Calculated properties

Crystal; Symmetry; Method; Lowest zone-center optical phonon frequency (negative if imaginary) [1/cm]; Linear CTE α_avg (300 K) [×10⁻⁶ K⁻¹]; Mean Gruneisen parameter ⟨γ⟩ (300 K); Heat capacity Cp at 300 K [J/(mol K)]; S(298.15 K) [J/(mol K)]
ZrNi2Si2; I4/mmm; PET-OMAD-S (machine-learned potential); 164.6; 9.365; 1.722; 110.55; 127.15
SnSiS2Se2; C2; DFT-r2SCAN; 56.33; 11.98; 0.492; 133.98; 196.86